r²SCAN with HSE06 band edges predicts that the point defect La(Ca) in rhombohedral CaSiB2O6 (space group R-3, no. 148) (in the growth that favours it most) has a formation energy with Fermi level at valence band top (charge +1) of -3.72 eV, a formation energy with Fermi level at valence band top (charge 0) of 2.80 eV, a formation energy with Fermi level at valence band top (charge -1) of 9.55 eV, a formation energy with Fermi level at valence band top (charge -2) of 16.76 eV and a formation energy with Fermi level at valence band top (charge -3) of 24.26 eV.